(100) CaLu₂O₄ surface (Pnma, No. 62), Ca-terminated, with O beneath, from the bulk band edges / HSE06 hybrid DFT / surface ionization energy: 5.3 eV
Li3Be3As2P (P4/nmm) / HSE06 hybrid DFT / computed least direct gap: 1.58 eV